Simulation summary

When Zn3STeSe (Cc, no. 9) is calculated with N12-SX, the calculated band gap is 2.44 eV.
We ran DFT (r2SCAN) on Sr3AuPO2 (P3m1, no. 156) and found that its calculated band gap is 0.00 eV.
We ran OFR2 on Ti3NbAl2C2 (P3m1, no. 156) and found that its calculated band gap is 0.00 eV.
When Ni14AlP (P4/mmm, no. 123) is calculated with hybrid DFT (HSE06), the calculated band gap is 0.00 eV.
We ran HSEsol on TiSi4C5 (I-4, no. 82) and found that its calculated band gap is 2.64 eV.
We ran hybrid DFT (HSE06) on MnNp2N3 (Immm, no. 71) and found that its calculated band gap is 0.00 eV.
We ran HSE06+D3 on SICl (P1) (on the lattice of SeICl) and found that its calculated band gap is 2.63 eV.
When NaAg2InBr6 (R3) is calculated with hybrid DFT (HSE06), the calculated band gap is 2.49 eV.